First-principles data

DFT-PBEsol gives CaRh₂P₂ [I4/mmm] (constrained to the KRh₂P₂ lattice) a DOS near EF (about ±0.2 eV) of 0.524 states/eV per atom. DFT-PBEsol predicts that hcp Mg [P6₃/mmc] (under biaxial strain of +3% in the (10-10) plane) has a DOS near EF (about ±0.2 eV) of 0.419 states/eV per atom, an isotropically averaged Drude plasma energy of 7.827 eV, a directionally averaged resistivity–mean free path product of 9.560 10⁻¹⁶ Ω m² and a direction-averaged in-plane stress σip (positive for tension) of 1.470 GPa. DFT-PBEsol predicts that alpha-Sn (under biaxial strain of -0.8% in the (110) plane) has a DOS near EF (about ±0.2 eV) of 0.067 states/eV per atom, a G_Hill of 22.07 GPa, a Young's modulus E in the Hill approximation of 56.73 GPa, an energy relative to the unstrained structure of 1.182 meV per atom, a direction-averaged in-plane stress σip (positive for tension) of -0.621 GPa and a Poisson's ratio νH in the Hill approximation of 0.285. Experiment gives unstrained Sn (I41/amd) a shear modulus of 20 GPa and a Poisson's ratio of 0.34 (298 K). Experiment gives unstrained Sn (β, I41/amd) a Young's modulus of 50 GPa (298 K). DFT-PBEsol predicts that Ti₂Ga [P6₃/mmc] (under biaxial strain of -1.5% in the (0001) plane) has a DOS near EF (about ±0.2 eV) of 1.085 states/eV per atom, an isotropically averaged Drude plasma energy of 3.612 eV, a Drude plasma frequency for light polarized in the basal plane of 2.996 eV, a c-axis unscreened plasma energy of 4.603 eV, a directionally averaged resistivity–mean free path product of 10.46 10⁻¹⁶ Ω m² and a basal-plane ρλ of 14.05 10⁻¹⁶ Ω m². DFT-PBE predicts that Fe₂SeTe (11-20) [P-6m2] (film thickness 3.9 Å) has a DOS near EF (about ±0.2 eV) of 1.471 states/eV per atom, a spin polarisation near the Fermi level of -45.79 % and a largest atomic spin magnetic moment of 1.475 μ_B. DFT-PBEsol gives YAu [Pm-3m] (constrained to the ScAu lattice) a DOS near EF (about ±0.2 eV) of 0.629 states/eV per atom and a Fermi velocity averaged over the Fermi surface of 6.554 10⁵ m/s. DFT-PBEsol predicts that Ni₃In₂S₂ shandite has a DOS near EF (about ±0.2 eV) of 0.463 states/eV per atom. DFT-PBEsol predicts that Li₃Ga₂ [R-3m] ([0001], [11-20] shear strain component = +3.6%) has a DOS near EF (about ±0.2 eV) of 0.183 states/eV per atom, an isotropically averaged Drude plasma energy of 5.655 eV, a directionally averaged resistivity–mean free path product of 15.21 10⁻¹⁶ Ω m², an energy relative to the unstrained structure of 1.666 meV per atom and a σ_shear of 1.039 GPa.